{"formula": "lanthanum copper silicide La3Cu4Si4", "sg": "Immm", "xc": "r²SCAN", "energy liberated by reaction with solid Al [eV per Al atom]": 0.64, "first-step mass gain due to Al uptake [%]": 4.3}